DFT results

| Compound | Space group | Case | Method | Remark | Result |
|---|---|---|---|---|---|
| Cr<sub>2</sub>Cu<sub>5</sub>Ga<sub>3</sub> | P2<sub>1</sub>/m | - | DFT-r2SCAN | - | density ρ 8.04 g/cc; decomposition energy ΔE<sub>d</sub> (compound minus competing phases) 33 meV/atom; cohesive energy 3.57 eV per atom; total density of states (TDOS) at E<sub>F</sub> 0.28 per eV per atom |
| Na<sub>6</sub>W<sub>6</sub>O<sub>19</sub>(SeO<sub>3</sub>)<sub>2</sub> | C2 | - | DFT-r2SCAN | - | d<sub>NN</sub>(Se–O) 1.68 Å; d<sub>NN</sub>(W–O) 1.72 Å; d<sub>NN</sub>(Na–O) 2.23 Å |
| SrTeSe<sub>2</sub> | P1 | - | r²SCAN+rVV10 | - | mean atomic volume 30 A^3/atom |
| 4H-SiC | - | Ti at an interstitial site | r²SCAN with HSE06 band edges | - | ε(+1/0) − E<sub>v</sub> 2.82 eV; E<sub>c</sub> − ε(+1/0) 0.32 eV |
| ordered CaSe<sub>0.2</sub>S<sub>0.8</sub> | C2/m | S self-interstitial | r²SCAN with HSE06 band edges | - | ZPL (h⁺ capture at q = -2) 2.75 eV; Franck–Condon shift for hole capture at charge -2 1.24 eV; mean phonon energy ħω for hole capture at q = -2 24 meV; lower bound on the electron–phonon coupling strength (Huang–Rhys S) for hole capture at defect charge -2 51.8; classical energy barrier for hole capture by multiphonon emission at charge -2 0.46 eV; emission peak energy for radiative hole capture in charge state -2 1.51 eV |
| beta-Ta | P42/mnm | Ta migration by the vacancy mechanism, path: the easiest that leads in all three directions | r²SCAN on a learned potential's paths | - | migration barrier E<sub>m</sub> for 3D percolation 1.32 eV |
| Sr<sub>3</sub>Pt<sub>3</sub>Zn<sub>2</sub> | Cmcm | - | DFT-r2SCAN | - | ħω_p (intraband, unscreened) 2.98 eV; minimum Drude plasma frequency over polarization directions 2.50 eV; energy of the lowest-lying plasmon 7.05 eV; LSPR quality factor −ε′/ε″ (λ = 633 nm) 0.09; solar absorptance of an opaque sample 45 %; visible light transmittance of a 10 nm film 35 % |
| IrP<sub>2</sub>O<sub>7</sub> | P-1 | - | DFT-r2SCAN | - | single-axis rms displacement u<sub>rms</sub> (Ir, 0 K) 0.026 Å; single-axis rms displacement u<sub>rms</sub> (P, 0 K) 0.039 Å; single-axis rms displacement u<sub>rms</sub> (O, 0 K) 0.057 Å |
| Cu<sub>5</sub>Al<sub>2</sub>Si | I4/mmm | - | DFT-r2SCAN | - | shortest Cu–Cu distance 2.53 Å; d<sub>NN</sub>(Cu–Si) 2.53 Å; d<sub>NN</sub>(Cu–Al) 2.57 Å |
| ordered Sr<sub>0.75</sub>Ca<sub>0.25</sub>Se | Cmmm | - | r²SCAN+rVV10 | - | upper limit of the phonon spectrum 230 cm⁻¹; highest long-wavelength LO phonon frequency ω<sub>LO</sub> 230 cm⁻¹; phonon band center 128 cm⁻¹; Debye temperature θ<sub>D</sub> from the average phonon frequency 245 K; width of the widest forbidden frequency range between phonon bands 0 cm⁻¹; zero-point energy (ZPE) 23.7 meV/atom |
| SrLaCu2As2 | P-3m1 | - | DFT-HSE06 | - | mean density of states in a window of roughly ±0.2 eV centred on E<sub>F</sub> 0.300 states/eV per atom |
| Tl<sub>3</sub>LaEr<sub>2</sub>Te<sub>6</sub> | C2/m | - | r²SCAN+rVV10 | - | CBM effective mass 0.70 m_e |
| BiInSe2 | C2/m | - | HSE06 + SOC | - | σ/τ (no doping, third principal direction, T = 300 K) 5.5 ×10¹⁸ per Ω m s; σ/τ (no doping, third principal direction, T = 600 K) 5.6 ×10¹⁸ per Ω m s; σ/τ (no doping, third principal direction, T = 900 K) 5.9 ×10¹⁸ per Ω m s |
| CaAuScSe<sub>3</sub> | P2<sub>1</sub>/m | - | DFT-r2SCAN | - | lightness in the CIE L*a*b* color space 64; CIELAB red-green coordinate a* 0.00; CIELAB b* -3; chroma in the CIE L*a*b* colour space 3 |
| GdNiSi<sub>2</sub> | Cmcm | - | DFT-r2SCAN | - | K<sub>0</sub> 128 GPa |
| Cs2CaP4O12 | I-4 | - | DFT-r2SCAN | - | electron effective mass for density of states calculations 0.54 m_e; electron effective density of states (Nc) at 300 K 9.9e+18 per cm³; CB1–CB2 separation 1.11 eV; m<sub>h</sub> 25 m_e; valence band DOS mass 23 m_e; effective density of states at the valence band edge at 300 K 2.8e+21 per cm³ |
| Ba3Sc2WO9 | P-3m1 | (10-10) surface, ending in half a plane of O over BaSc, from the bulk band edges | DFT-r2SCAN | - | surface EA 3.4 eV |
| CuHg<sub>2</sub>AlSe<sub>4</sub> | I-4 | conduction electrons | r²SCAN + SOC | The undoped crystal's own electrons and holes change the coefficient by 10 μV/K or more up to 10¹⁸ per cm³ at 600 K and up to 10¹⁹ at 900 K, and the second set's often at heavier doping and lower temperature too. Those values hang on the gap, and on giving electrons and holes the same relaxation time. r2SCAN usually makes a gap too narrow. HSE06 gives these bands a gap of 0.82 eV | thermopower at 300 K for a doping level of 1e+18 cm⁻³ -119 uV/K; thermopower at 300 K for a doping level of 1e+19 cm⁻³ -47 uV/K |
| PtRh4 | I4/m | - | optB88-vdW | - | mean density of states in a window of roughly ±0.2 eV centred on E<sub>F</sub> 1.465 states/eV per atom |
| C<sub>2</sub>H<sub>5</sub>Cu<sub>2</sub>N<sub>5</sub>O<sub>5</sub>S | P2<sub>1</sub>/c | - | r²SCAN+rVV10 | - | second-order elastic constant C<sub>11</sub> 103 GPa; second-order elastic constant C<sub>12</sub> 31.5 GPa; second-order elastic constant C<sub>13</sub> 28.8 GPa; second-order elastic constant C<sub>22</sub> 61.1 GPa; second-order elastic constant C<sub>23</sub> 23.0 GPa; second-order elastic constant C<sub>33</sub> 43.4 GPa |
| CuInHfS<sub>4</sub> | Imma | vacancy on the Hf sublattice | r²SCAN with HSE06 band edges | further charges may be stable | ε(-2/-4) − E<sub>v</sub> 0.83 eV; E<sub>c</sub> − ε(-2/-4) 0.47 eV |
| NbO(AsO<sub>4</sub>) | P4/n | vacancy on the O sublattice, 2c site (0.25, 0.25, 0.73) | r²SCAN with HSE06 band edges | further charges may be stable | number of unpaired electrons in the +2 charge state 0.00; number of unpaired electrons in the +1 charge state 1 |
| FeCoSi | Pnma | - | DFT-r2SCAN | - | mean atomic volume 11 A^3/atom |
| titanium-magnesium-zirconium-nitrogen glass (30 at.% Ti, 28 at.% Mg, 23 at.% Zr and 19 at.% N) | - | - | DFT-r2SCAN | a learned potential made the glass; some cells are partly ordered | constant-volume specific heat (harmonic approximation, 500 K) 0.527 J/(g K); constant-volume specific heat (harmonic approximation, 600 K) 0.536 J/(g K) |
| Cu<sub>2</sub>GaBSe<sub>4</sub> | I-4 | p-type transport | HSE06 + SOC | - | maximum S²σ/τ at 300 K for abs(S) ≥ 100 μV/K 9.2 ×10¹⁰ W/(m K² s) |
| In(SeO<sub>3</sub>)(OH) | P-1 | Ni replacing In, 2i, frac. coords. 0.11 0.02 0.19, growth conditions minimizing the defect's E<sub>form</sub> | r²SCAN with HSE06 band edges | further charges may be stable | ΔE<sub>f</sub>(q = +1) with the Fermi energy at the VBM 0.32 eV; ΔE<sub>f</sub>(q = 0) with the Fermi energy at the VBM 1.39 eV; ΔE<sub>f</sub>(q = -1) with the Fermi energy at the VBM 3.12 eV |
| TiIrPdGa | I-4m2 | - | DFT-r2SCAN | - | interband contribution to ε<sub>2</sub> at 0.5 eV 39; interband contribution to ε<sub>2</sub> at 0.75 eV 32; interband contribution to ε<sub>2</sub> at 1 eV 33; interband contribution to ε<sub>2</sub> at 1.25 eV 30; interband contribution to ε<sub>2</sub> at 1.5 eV 31; interband contribution to ε<sub>2</sub> at 2 eV 23 |
| Rb<sub>2</sub>Y<sub>2</sub>PtO<sub>6</sub> | C2/m | - | r²SCAN shifted to the HSE06 gap | - | long-wavelength index of refraction 1.91; optical dielectric constant 3.63; index of refraction n for 589 nm light 1.95; birefringence in the long-wavelength limit 0.139; Δn at 589 nm 0.157; Abbe's number 27 |
| BaMoO<sub>4</sub> | I4<sub>1</sub>/amd | - | DFT-r2SCAN | - | second-order elastic constant C<sub>11</sub> 100 GPa; second-order elastic constant C<sub>12</sub> 19.0 GPa; second-order elastic constant C<sub>13</sub> 34.8 GPa; second-order elastic constant C<sub>33</sub> 140 GPa; second-order elastic constant C<sub>44</sub> 15.0 GPa; second-order elastic constant C<sub>66</sub> 0.8 GPa |
| Ca<sub>2</sub>Ge<sub>2</sub>Bi | Cmmm | - | r²SCAN+rVV10 | - | Bader partial charge averaged over Ca sites 1.37 e; Bader partial charge averaged over Ge sites -0.93 e; Bader partial charge averaged over Bi sites -0.89 e |
| Rb2Yb2BiP | P4mm | - | r²SCAN+rVV10 | - | electron effective mass for density of states calculations 1.2 m_e; electron effective density of states (Nc) at 300 K 3.1e+19 per cm³; CB1–CB2 separation 0.31 eV; energy separation between the two highest valence bands 0.00 eV |
| PbOsBr<sub>6</sub> | C2/c | - | r²SCAN+rVV10 | - | avg. Bader vol. (Pb) 24.5 Å³; avg. Bader vol. (Os) 15.3 Å³; avg. Bader vol. (Br) 31.7 Å³ |